Calculated properties

We ran MACE-MPA-0 (machine-learned potential) on tetragonal HfMnSb [P4/nmm] and found that its K$_0$ is 86 GPa.

We ran r2SCAN+SOC on a neutral Ga vacancy (4-fold site) in orthorhombic Sr$_2$Pt$_4$Ga$_3$As [C222] (supercell size: 30 atoms, reference: pure elements) (remark: doubtful: it includes the strain energy of another functional's geometry) and found that its formation energy E$_f$ is 0.8 eV.

We ran r2SCAN on cubic Nb$_4$Co$_2$N [Fd$\bar{3}$m] and found that its K$_0$ is 231 GPa.

We ran r2SCAN+rVV10 on Rb3SrCd2Cl9 [P-3m1] and found that its mean net atomic charge of Rb from Bader analysis is 0.90 e, its mean net atomic charge of Sr from Bader analysis is 1.60 e, its mean net atomic charge of Cd from Bader analysis is 1.24 e and its mean net atomic charge of Cl from Bader analysis is -0.75 e.

We ran r2SCAN+rVV10 on triclinic C$_{11}$H$_{12}$Br$_2$N$_2$Pd [P$\bar{1}$] and found that its convex hull distance ΔE$_{hull}$ is 273 meV per atom, its cohesive energy (E$_{coh}$) is 4.67 eV/atom and its crystallographic density D$_x$ is 2.34 g/cm³.

When triclinic Ba$_2$AlS$_4$ [P$\bar{1}$] is calculated with r2SCAN+rVV10, the cell volume per atom is 27 Å³ per atom.

When S on P's site in CoP3 [Im-3] is calculated with r2SCAN with HSE06 band edges (remark: further charges may be stable), the (+1/−1) thermodynamic transition level above the valence band edge is 0.03 eV and the (+1/−1) thermodynamic transition level below the conduction band edge is 0.16 eV.

When Ti2CdAu [P4mm] (1 + 1 superlattice) is calculated with HSE06, the computed bandgap is 0.0 eV.